First-principles data

At the r2SCAN level, hexagonal BaYZn2Ge2 (P6_3/mmc, no. 194) shows a barium 5d density of states at the Fermi energy per eV per barium atom of 0.75, an yttrium 4d density of states at the Fermi energy per eV per yttrium atom of 0.79, a zinc 3d density of states at the Fermi energy per eV per zinc atom of 0.009, a germanium 4s density of states at the Fermi energy per eV per germanium atom of 0.007 and a germanium 4p density of states at the Fermi energy per eV per germanium atom of 0.14.
At the r2SCAN+rVV10 level, monoclinic Au2Bi3 (P2_1/m, no. 11) shows a gold 5d density of states at the Fermi energy per eV per gold atom of 0.11, a bismuth 6s density of states at the Fermi energy per eV per bismuth atom of 0.028 and a bismuth 6p density of states at the Fermi energy per eV per bismuth atom of 0.55.
According to r2SCAN, BaAu4Ga2Al (R-3m) has a barium 5d density of states at the Fermi energy per eV per barium atom of 0.45, a gold 5d density of states at the Fermi energy per eV per gold atom of 0.072, a gallium 4s density of states at the Fermi energy per eV per gallium atom of 0.087, a gallium 4p density of states at the Fermi energy per eV per gallium atom of 0.30 and an aluminum 3p density of states at the Fermi energy per eV per aluminum atom of 0.26.
According to r2SCAN, orthorhombic Zr6VZn5 (Cmmm, no. 65) has a zirconium 4d density of states at the Fermi energy per eV per zirconium atom of 0.72, a vanadium 3d density of states at the Fermi energy per eV per vanadium atom of 0.73 and a zinc 3d density of states at the Fermi energy per eV per zinc atom of 0.010.
At the r2SCAN level, La8RhPt5 (I-4) shows a lanthanum 5d density of states at the Fermi energy per eV per lanthanum atom of 1.24, a lanthanum 4f density of states at the Fermi energy per eV per lanthanum atom of 0.16, a rhodium 4d density of states at the Fermi energy per eV per rhodium atom of 0.25 and a platinum 5d density of states at the Fermi energy per eV per platinum atom of 0.17.
According to r2SCAN, triclinic La2Sn3 (P-1, no. 2) has a lanthanum 5d density of states at the Fermi energy per eV per lanthanum atom of 0.56, a lanthanum 4f density of states at the Fermi energy per eV per lanthanum atom of 0.074, a tin 5s density of states at the Fermi energy per eV per tin atom of 0.023 and a tin 5p density of states at the Fermi energy per eV per tin atom of 0.24.
At the r2SCAN level, cubic Mg3Ir2Al (Fd-3m, no. 227) shows an iridium 5d density of states at the Fermi energy per eV per iridium atom of 0.29 and an aluminum 3p density of states at the Fermi energy per eV per aluminum atom of 0.27.
According to r2SCAN, CaNiGa3Ge (I4mm) has a calcium 3d density of states at the Fermi energy per eV per calcium atom of 0.23, a nickel 3d density of states at the Fermi energy per eV per nickel atom of 0.37, a gallium 4s density of states at the Fermi energy per eV per gallium atom of 0.059, a gallium 4p density of states at the Fermi energy per eV per gallium atom of 0.23, a germanium 4s density of states at the Fermi energy per eV per germanium atom of 0.049 and a germanium 4p density of states at the Fermi energy per eV per germanium atom of 0.23.